Calculated properties

YAG (Y₃Al₅O₁₂); revPBE+D3; single-crystal elastic constant C33: 314 GPa; single-crystal elastic constant C44: 107 GPa; single-crystal elastic constant C66: 107 GPa; vs measured: C44 = 115 GPa (cubic)
Sn–Ge–S glass (14 at.% Sn, 32 at.% Ge and 54 at.% S); r2SCAN+rVV10 (remark: a learned potential made the glass; this method failed its lab check; its conductivities tend to be low); κAF at 300 K: 0.234 W m⁻¹ K⁻¹; thermal diffusivity α at 300 K: 0.151 mm²/s
orthorhombic-II HfO₂, +2.4% biaxial strain parallel to (001), zero out-of-plane strain; LDA; E_strained − E_unstrained: 20.80 meV per atom; average in-plane normal stress (+ tensile, − compressive): 13.85 GPa
Cs₂Ni₃PdF₁₂ in No. 166; r2SCAN+U; effective DOS Nv (T = 300 K): 1.4e+20 per cm³; E(VB) − E(VB−1) in the spin channel of the valence-band maximum: 0.26 eV; absolute VBM↑–VBM↓ separation: 0.23 eV
NiAs-type IrSn; r²SCAN; frequency of the highest phonon mode: 202 cm-1; mean phonon frequency: 128 cm-1; Debye temperature from the mean phonon frequency: 245 K; maximum phonon gap: 0 cm-1; zero-point energy correction: 23.7 meV per atom; mass-specific isochoric heat capacity at 298 K: 0.155 J/g·K
LiMn₂I₆ in No. 162; r2SCAN+U+rVV10; local magnetic moment on Mn: 4.51 μ_B; local magnetic moment on I: -0.05 μ_B
IrF₄ in No. 43; r2SCAN shifted to the HSE06 gap; calculated absorption threshold measured from the band-gap energy: 0.11 eV; direct absorption onset at α = 10 μm⁻¹: 1.93 eV; coefficient of direct absorption for 589 nm light: 37 per μm; ideal PCE at 0.5 μm absorber thickness (direct transitions only): 19.9 %
Cu2Mg2(PO4)2(OH)2·5H2O in C2/c; r2SCAN+rVV10; effective DOS Nv (T = 300 K): 1.1e+21 per cm³; E(VB) − E(VB−1) in the spin channel of the valence-band maximum: 0.00 eV